Simulation summary

## trigonal La2SiBr2 in No. 164
r²SCAN+rVV10 results
volume: 33 Å3/atom